Calculated properties

With PBEsol+D3, we obtain for F1 Li1 O4 S1 Zn1 (C2/c) (remark: doubtful: it relaxed to a cell whose proportions differ from the given one's by over 8%) a volume of 11 Å³/atom.
With RPA@r2SCAN, we obtain for Rb1 S2 Tl1 (P-6m2) a formation energy of -0.8 eV/atom.
Calculations on the 99Ru Mössbauer spectrum of Mn6 Pt1 Ru1 (P4/mmm) with r2SCAN yield an isomer shift against Ru metal (Ru) of -0.13 mm/s, a quadrupole coupling (Ru) of 0.03 mm/s, a field gradient Vzz (Ru) of 0.37 ×10²¹ V/m² and a field gradient's asymmetry (Ru) of 0.46.
With PET-OMat-S (machine-learned potential), we obtain for Bi2 Ni1 Sc1 (P4/nmm) a formation energy of -0.3 eV/atom.
Calculations on Ga4 Hf2 Ta3 (P2_1/c) with r2SCAN yield a resistivity times mean free path along worst axis of 27.7 ×10⁻¹⁶ Ω m².
Calculations on Ba2 Mn1 O6 Pt1 (P-3m1) with HSE06 yield a calculated band gap of 3.5 eV.
Calculations on Ba4 Br2 Pd1 Se1 (P2/m) with r2SCAN+rVV10 yield a nearest neighbours (Ba–Pd) of 3.13 Å, a nearest neighbours (Ba–Se) of 3.24 Å and a nearest neighbours (Ba–Br) of 3.39 Å.
With HSE06, we obtain for Bi2 La4 S9 (Pnma) a calculated band gap of 1.7 eV.
Calculations on ZrCu4Zn (F-43m) with PET-OMat-S (machine-learned potential) yield a lowest optical phonon at the zone centre (negative if imaginary) of 93.36 cm⁻¹.
Calculations on Ag3 Cl6 I2 Pu1 (C2/m) with HSE06 yield a calculated band gap of 0.0 eV.
With r2SCAN+rVV10, we obtain for C14H14O2S2 (P-1) a mean electron effective mass of 7.20 m_e.
Calculations on Fe1 Nb1 S5 (P2_1/m) with r2SCAN+rVV10 yield a rms displacement along one axis at 298 K (Fe) of 0.109 Å, a rms displacement along one axis at 298 K (Nb) of 0.082 Å and a rms displacement along one axis at 298 K (S) of 0.099 Å.